DFT-r2SCAN predicts that Fe$_{2}$CaSi$_{2}$(101) surface (space group I4/mmm) (terminated by a half-occupied layer of Ca, with Fe beneath) has a Ca surface-atom displacement along the outward normal, referenced to the slab center of -0.10 Å.

r2SCAN+rVV10 gives UH8C14O6 (100) (space group No. 12) (terminated by O over 4 H) an O surface-atom displacement along the outward normal, referenced to the slab center of 0.00 Å.

DFT-r2SCAN predicts that the (110) surface of C15 NbCo2 (space group Fd-3m) (ending in half a plane of Co over NbCo) has a Co surface-atom displacement along the outward normal, referenced to the slab center of -0.15 Å.

r2SCAN+rVV10 predicts that InSeF(100) surface (space group C2/m) (Se-terminated, with F beneath) has a Se surface-atom displacement along the outward normal, referenced to the slab center of 0.04 Å.

r2SCAN+rVV10 gives the (121) surface of Sr3AsN (space group Pnma) (ending in Sr (out of 4 Sr) over 3 Sr (out of 4 Sr) and Sr) a Sr surface-atom displacement along the outward normal, referenced to the slab center of -0.23 Å.

DFT-r2SCAN gives Sn$_{2}$CuPt(10$\bar{1}$0) surface (space group P$\bar{3}$m1) (Sn-terminated, with PtCu beneath) a Sn surface-atom displacement along the outward normal, referenced to the slab center of -0.13 Å.

DFT-r2SCAN gives the (10-10) surface of Sc4As3Te (space group P63/mmc) (ending in Sc2As2Te over Sc4As2) a Sc surface-atom displacement along the outward normal, referenced to the slab center of -0.52 Å, an As surface-atom displacement along the outward normal, referenced to the slab center of 0.12 Å and a Te surface-atom displacement along the outward normal, referenced to the slab center of -0.06 Å.

DFT-r2SCAN predicts that the (10-17) surface of NaNbN2 (space group R-3m) (ending in half a plane of Na over N) has a Na surface-atom displacement along the outward normal, referenced to the slab center of 0.22 Å.

DFT-r2SCAN gives Al$_{3}$ScC$_{3}$(10$\bar{1}$2) surface (space group P6$_{3}$/mmc) (terminated by a half-occupied layer of C, with Al beneath) a C surface-atom displacement along the outward normal, referenced to the slab center of -0.40 Å.

r2SCAN+U gives FeTbO$_{3}$(100) surface (space group Pnma) (terminated by 2 O, with Tb beneath) an O surface-atom displacement along the outward normal, referenced to the slab center of -0.24 Å.

r2SCAN+rVV10 gives La$_{2}$Te(001) surface (space group I4/mmm) (La-terminated, with Te beneath) a La surface-atom displacement along the outward normal, referenced to the slab center of -0.33 Å.

DFT-r2SCAN gives NiHf$_{4}$P(101) surface (space group P4/mcc) (terminated by 2 Hf, with NiP beneath) a Hf surface-atom displacement along the outward normal, referenced to the slab center of -0.15 Å.

DFT-r2SCAN predicts that MgBa$_{2}$H$_{6}$(01$\bar{1}$1) surface (space group P$\bar{3}$m1) (terminated by 2 H, with H beneath) has a H surface-atom displacement along the outward normal, referenced to the slab center of -0.15 Å.

DFT-r2SCAN gives Al$_{2}$Cs$_{2}$As$_{2}$O$_{7}$(110) surface (space group Imm2) (terminated by a half-occupied layer of CsO$_{2}$, with As beneath) a Cs surface-atom displacement along the outward normal, referenced to the slab center of 0.19 Å.

DFT-r2SCAN predicts that CaNb$_{2}$O$_{11}$P$_{2}$(010) surface (space group C2/c) (terminated by 2 O, with 2 O beneath) has an O surface-atom displacement along the outward normal, referenced to the slab center of -0.06 Å.

DFT-r2SCAN predicts that Zn$_{2}$SiO$_{5}$(100) surface (space group Imm2) (terminated by 2 Zn, with 2 O beneath) has a Zn surface-atom displacement along the outward normal, referenced to the slab center of -1.45 Å.

DFT-r2SCAN gives MoTiN$_{2}$(100) surface (space group P4/mmm) (terminated by a half-occupied layer of MoN, with TiN beneath) a Mo surface-atom displacement along the outward normal, referenced to the slab center of -0.42 Å and a N surface-atom displacement along the outward normal, referenced to the slab center of -0.19 Å.

DFT-r2SCAN gives Be$_{2}$Re(10$\bar{1}$0) surface (space group P6$_{3}$/mmc) (terminated by a half-occupied layer of Be, with 2 Be and Re$_{2}$Be beneath) a Be surface-atom displacement along the outward normal, referenced to the slab center of -0.12 Å.

DFT-r2SCAN predicts that Ga$_{2}$Co$_{3}$La(20$\bar{2}$1) surface (space group P6/mmm) (terminated by a half-occupied layer of Ga, with 2 Co beneath) has a Ga surface-atom displacement along the outward normal, referenced to the slab center of 0.07 Å.

r2SCAN+U predicts that ordered Ba$_{0.5}$Ca$_{0.5}$Fe$_{2}$O$_{4}$(0001) surface (space group P$\bar{3}$1m) (terminated by a half-occupied layer of BaO$_{2}$, with 2 Fe beneath) has a Ba surface-atom displacement along the outward normal, referenced to the slab center of -0.16 Å.

DFT-r2SCAN gives layered perovskite TiLaKO$_{4}$(001) surface (K-terminated, with O beneath) a K surface-atom displacement along the outward normal, referenced to the slab center of -0.01 Å.

DFT-r2SCAN gives fergusonite NbLaO$_{4}$(11$\bar{1}$) surface (space group C2/c) (O-terminated, with La beneath) an O surface-atom displacement along the outward normal, referenced to the slab center of 0.06 Å.

DFT-r2SCAN predicts that the (10-10) surface of BeSe (space group P63/mmc) (ending in Se over 2 Be) has a Se surface-atom displacement along the outward normal, referenced to the slab center of 0.06 Å.

DFT-r2SCAN predicts that Al$_{5}$CoMn$_{4}$(105) surface (space group P4/mmm) (Al5CoMn4-terminated, with Al5CoMn4 beneath) has a Co surface-atom displacement along the outward normal, referenced to the slab center of 0.05 Å.

r2SCAN+U gives V$_{3}$Ca$_{2}$O$_{8}$(110) surface (space group C2/m) (O-terminated, with O and CaV beneath) an O surface-atom displacement along the outward normal, referenced to the slab center of -0.05 Å.

DFT-r2SCAN predicts that beta1-AlCu$_{3}$(100) surface (space group Fm$\bar{3}$m) (terminated by a half-occupied layer of Cu, with CuAl beneath) has a Cu surface-atom displacement along the outward normal, referenced to the slab center of -0.27 Å.

DFT-r2SCAN gives CuCaSi$_{4}$O$_{10}$(001) surface (space group P4/ncc) (terminated by a half-occupied layer of Ca, with CuO$_{4}$ beneath) a Ca surface-atom displacement along the outward normal, referenced to the slab center of -0.63 Å.

DFT-r2SCAN predicts that the (10-11) surface of ThAu2 (space group P6/mmm) (ending in Au over Th) has an Au surface-atom displacement along the outward normal, referenced to the slab center of -0.16 Å.

DFT-r2SCAN gives Ti$_{3}$La$_{4}$O$_{12}$(10$\bar{1}$1) surface (space group R$\bar{3}$) (O-terminated, with Ti beneath) an O surface-atom displacement along the outward normal, referenced to the slab center of 0.27 Å.

r2SCAN+U gives MoInO$_{4}$(100) surface (space group Cmmm) (O-terminated, with InMoO$_{2}$ beneath) an O surface-atom displacement along the outward normal, referenced to the slab center of 0.08 Å.

r2SCAN+rVV10 gives AuK$_{2}$Sb(310) surface (space group Cmcm) (terminated by a half-occupied layer of K, with Sb, a half-occupied layer of K and 2 Au beneath) a K surface-atom displacement along the outward normal, referenced to the slab center of -0.32 Å.

DFT-r2SCAN predicts that BiLiF$_{6}$(10$\bar{1}$4) surface (space group R$\bar{3}$) (terminated by a half-occupied layer of F, with a half-occupied layer of F and LiBiF$_{2}$ beneath) has a F surface-atom displacement along the outward normal, referenced to the slab center of 0.07 Å.